First-principles data

r2SCAN+U predicts that La2VO5 (P21) has a cell volume V of 408.0 Å³, a number of formula units Z of 4 and a volume per atom of 12.75 Å³.
r2SCAN+U gives K2Cu3RhF12 (P-1, No. 2) a cell volume V (Z = 1) of 266.2 Å³ and a volume per atom of 14.79 Å³.
optB86b-vdW gives (SF3)(BF4) (Pnma) a cell volume V of 464.4 Å³, a number of formula units Z of 4 and a volume per atom of 12.90 Å³.
DFT (PBEsol) predicts that alpha-Ti (P63/mmc, No. 194) has a cell volume V of 33.54 Å³ and a number of atoms in the cell of 2.
DFT (PBEsol) predicts that Ti2P (Pnma, No. 62) has a cell volume V of 171.8 Å³, a number of atoms in the cell of 12 and a volume per atom of 14.32 Å³.
DFT (r2SCAN) predicts that Sn2CoNi9 (P4/mmm, No. 123) has a cell volume V of 143.7 Å³ and a number of formula units Z of 1.
DFT (PBEsol) gives Hg2PdCu3 (P-3m1, No. 164) a cell volume V (Z = 1) of 88.07 Å³.
optB88-vdW gives Ag2BC2 (I4/mmm, No. 139) a cell volume V of 130.2 Å³ and a number of formula units Z of 2.
DFT (r2SCAN) gives LiCoAs (P-62m, No. 189) a cell volume V of 119.1 Å³ and a number of atoms in the cell of 9.
DFT (PBEsol) gives YAg2Ga2 (I4/mmm, No. 139) a cell volume V of 190.2 Å³ and a number of formula units Z of 2.
DFT (PBEsol) predicts that GaAl3BP5 (R3m) has a cell volume V (hexagonal axes) of 558.3 Å³ and a number of formula units Z of 3.
SevenNet-l3i5 (machine-learned potential) gives Au4Ag3Cd2 (C2/m, No. 12) a cell volume V (18 atoms) of 336.2 Å³.
DFT (PBEsol) predicts that CaHfZrIr2 (I-4m2, No. 119) has a cell volume V of 217.2 Å³ and a number of atoms in the cell of 10.
Stillinger-Weber (force field) gives CdZnTe2 (P3m1) a cell volume V of 124.1 Å³ and a number of formula units Z of 1.
DFT (PBEsol) gives CrB-type CaSi a cell volume V (8 atoms) of 184.6 Å³.
hybrid DFT (HSE06) gives LaZrPt2Ge2 (P-3m1, No. 164) a cell volume V of 120.2 Å³ and a number of atoms in the cell of 6.
DFT (PBEsol) gives Ir4Bi4TeSe3 (R3, No. 146) a cell volume V (hexagonal axes) of 771.0 Å³ and a number of formula units Z of 3.
DFT-LDA predicts that In3Ga4AlAs8 (Pm, No. 6) has a cell volume V (16 atoms) of 387.2 Å³.
hybrid DFT (HSE06) predicts that AlTaO4 (I41md) has a cell volume V (Z = 4) of 246.8 Å³ and a volume per atom of 10.28 Å³.
DFT (r2SCAN) predicts that MgPdH (P4/mmm, No. 123) has a cell volume V (3 atoms) of 35.43 Å³ and a volume per atom of 11.81 Å³.
DFT (PBEsol) gives Ba2GaBiO6 (Fm-3m, No. 225) a cell volume V (Z = 4) of 553.2 Å³.
DFT (r2SCAN) gives V4Rh4ZnIn3 (I4mm, No. 107) a cell volume V (24 atoms) of 384.4 Å³.
optPBE-vdW predicts that BaPdS2 (Cmcm, No. 63) has a cell volume V of 418.1 Å³ and a number of atoms in the cell of 16.
DFT (PBEsol) predicts that NaTlS (P3m1, No. 156) has a cell volume V of 79.54 Å³, a number of atoms in the cell of 3 and a volume per atom of 26.51 Å³.
DFT (r2SCAN) predicts that KLaHfO4 (P4/nmm) has a cell volume V of 220.2 Å³, a number of formula units Z of 2 and a volume per atom of 15.73 Å³.
DFT (PBE) predicts that RbGdMnF6 (P-3, No. 147) has a cell volume V (Z = 2) of 271.8 Å³.
r2SCAN+rVV10 gives HgZnSe2 (P-4m2, No. 115) a cell volume V of 102.0 Å³ and a number of formula units Z of 1.
PET-OMat-S+D3(BJ) (machine-learned potential) predicts that AgSbS2 (Pnma, No. 62) has a cell volume V of 364.3 Å³, a number of formula units Z of 4 and a volume per atom of 22.77 Å³.
r2SCAN+rVV10 gives NaIn4Br5 (Pmma, No. 51) a cell volume V of 608.8 Å³ and a number of formula units Z of 2.
DFT (r2SCAN) predicts that Nb8InSb (R-3m) has a cell volume V (hexagonal axes) of 561.6 Å³, a number of formula units Z of 3 and a volume per atom of 18.72 Å³.
DFT (PBEsol) predicts that Hf5Ir3B (P63/mcm, No. 193) has a cell volume V of 303.3 Å³ and a number of atoms in the cell of 18.
DFT (PBEsol) predicts that Mg3SnZn3O7 (R3m, No. 160) has a cell volume V (hexagonal axes, Z = 3) of 528.5 Å³.